First-principles data

r²SCAN predicts that Ni₁₅O₁₆ (R3̄m, No. 166) (remark: the magnetic order is undecided) has a max. atomic moment of 1.59 μ_B, a magnetization of 0.00 T, a magnitude of the spin polarization at the Fermi level of 100 % and a magnetic energy difference ΔE = E_other − E_FM (lowest-energy other order) of -127 meV per magnetic atom.

r2SCAN+rVV10 gives AsCuS₂ (Pnma, No. 62) a 44 component of the elastic stiffness tensor in Voigt notation of 32.7 GPa, a 55 component of the elastic stiffness tensor in Voigt notation of 24.2 GPa and a 66 component of the elastic stiffness tensor in Voigt notation of 31.2 GPa.

r²SCAN gives BNi₄Y (P6/mmm, No. 191) a Drude plasma energy of 3.6 eV, a root-mean-square Fermi velocity of 0.41 ×10⁶ m/s, an electron–phonon coupling-weighted log-average phonon energy ħω_log of 19 meV, an Allen–Dynes root-mean-square phonon frequency ω_2 of 27 meV, a product λ⟨ω²⟩ of electron-phonon coupling strength and mean-square phonon energy of 160 meV² and an energy below which phonons contribute 50% of the EPC constant λ of 18 meV.

r2SCAN with HSE06 band edges gives substitutional Li on the Zn site (Li_Zn) in Be₃Se₄Zn (P4̄3m, No. 215) (remark: further charges may be stable) an acceptor level (0/−) above E_v of 0.20 eV and an acceptor level (0/−) below E_c of 3.35 eV.